Calculated properties

Within PBE, Zn6S5Se [P3m1] is found to have a volume of the conventional unit cell (Z = 1) of 248.4 Å³.

TiPtS2Se2 [P3m1] was studied in rVV10, where its unit cell volume equals 127.3 Å³ and its number of atoms in the cell equals 6.

Within r2SCAN, In2RuCe [Cmcm] is found to have a unit cell volume (Z = 4) of 359.4 Å³.

Within PBE, Cu2SnSb [P-6m2] is found to have a unit cell volume (Z = 1) of 78.79 Å³.

Sr8Ru4WTeO24 [C2/m] was studied in r2SCAN, where its conventional cell volume (76 atoms) equals 976.6 Å³.

WMoNb [Imma] was studied in r2SCAN+SOC, where its unit cell volume (12 atoms) equals 207.1 Å³.

Within PET-MAD-S 1.6 (machine-learned potential), Zr3SiN [Cmcm] is found to have a cell volume V of 333.1 Å³, a number of formula units Z of 4 and a volume per atom of 16.66 Å³.

In4TeS3 [Pm] was studied in PET-MAD-S 1.6+D3(BJ) (machine-learned potential), where its volume of the conventional unit cell equals 206.6 Å³, its number of formula units Z equals 1 and its volume per atom equals 25.83 Å³.

Within r2SCAN, NbTi3Si8 [Cm] is found to have a cell volume V of 344.2 Å³ and a number of atoms in the cell of 24.

Within MS2, Li2TiSe3 [Imm2] is found to have a unit-cell volume of 291.1 Å³ and a number of formula units Z of 2.

BiYS3 [P21/m] was studied in r2SCAN, where its volume of the conventional unit cell (10 atoms) equals 243.3 Å³ and its volume per atom equals 24.33 Å³.

Within PBEsol, GaAl2MoSc2 [C2/m] is found to have a unit cell volume (Z = 2) of 209.9 Å³.

Within LDA, Ni3Nb [Pmmn] is found to have a conventional cell volume of 92.78 Å³ and a number of atoms in the cell of 8.

Tl2Gd6BN [Fm-3m] was studied in r2SCAN, where its unit cell volume equals 994.4 Å³ and its number of formula units Z equals 4.

Within LDA, Sn5S4Se [Immm] is found to have a unit cell volume of 471.8 Å³ and a number of formula units Z of 2.

SnSr2S3F2 [Pnma] was studied in vdW-DF-cx, where its cell volume V equals 656.3 Å³ and its number of atoms in the cell equals 32.

Within r2SCAN, SrIr5Zn7 [Imm2] is found to have a cell volume of 414.2 Å³ and a number of formula units Z of 2.

CrB-type nickel monoboride was studied in rVV10, where its conventional cell volume (Z = 4) equals 65.52 Å³ and its volume per atom equals 8.190 Å³.

Within r2SCANh, Rb4YBiI10O30 [C2] is found to have a unit cell volume (Z = 2) of 1578 Å³.

Within HISS+SOC, Pb2Co2Ca [I4/mmm] (remark: doubtful: the cells may be in different spin or electronic states, so their differences needn't come from the stated change) is found to have a volume of the conventional unit cell of 233.3 Å³, a number of formula units Z of 2 and a volume per atom of 23.33 Å³.

Within r2SCAN, Ga3InSb4 [Pm] is found to have a volume of the unit cell of 243.0 Å³ and a number of formula units Z of 1.

Within r2SCAN, BiAuS [P1] is found to have a unit-cell volume of 166.6 Å³ and a number of atoms in the cell of 6.

Ti4NbCo3 [P4/mmm] was studied in PBEsol, where its volume of the conventional unit cell (8 atoms) equals 110.2 Å³.

Rb6H4IBr [C2/m] was studied in r2SCAN, where its unit cell volume equals 802.0 Å³ and its number of atoms in the cell equals 24.